First-principles data

Formula, Space group, Functional, Result
Ru2LiO6, "P4_2/mnm, No. 136", r²SCAN, unit cell volume 186.8 Å³; number of formula units Z 2
Ge5Sn, "I-4m2, No. 119", GFN1-xTB (tight binding), unit cell volume 306.1 Å³; number of atoms in the cell 12
RuTh2C2, "I4/mmm, No. 139", r²SCAN, unit cell volume 182.9 Å³; number of formula units Z 2
Ba2IrAgC, P4/mmm, r²SCAN, unit cell volume (5 atoms) 133.3 Å³
Th5CSb3, P63/mcm, r²SCAN, unit cell volume (18 atoms) 486.4 Å³
WSrBS5, "Pc, No. 7", r²SCAN, unit cell volume (Z = 4) 716.5 Å³
ZrAuAl2, P4/mmm, r²SCAN, unit cell volume 69.52 Å³; number of atoms in the cell 4
α-Mg3Bi2, P-3m1, PET-OMAD-S (machine-learned potential), unit cell volume (5 atoms) 137.8 Å³
SnSr4N4, "C2/c, No. 15", r²SCAN, unit cell volume 705.2 Å³; number of atoms in the cell 36
tantalum phosphide, "Cmcm, No. 63", PBEsol, unit cell volume (8 atoms) 119.0 Å³
TlVHBr2, Amm2, r2SCAN+U+rVV10, unit cell volume 504.6 Å³; number of atoms in the cell 20
Al5Ti2Sc, "I4/mmm, No. 139", r²SCAN, unit cell volume 266.2 Å³; number of atoms in the cell 16
Li3P2O2N3, "Cmc2_1, No. 36", r²SCAN, unit cell volume (Z = 4) 379.2 Å³
Sn3SSeTe, "I4mm, No. 107", PET-OMat-S (machine-learned potential), unit cell volume 349.5 Å³; number of formula units Z 2
Ga3Hg3Te2SeI3, "P31m, No. 157", LDA, unit cell volume (12 atoms) 369.3 Å³
ZnBa2O3, "Pnma, No. 62", MACE-MPA-0+D3(BJ) (machine-learned potential), unit cell volume (24 atoms) 417.9 Å³; volume per atom 17.41 Å³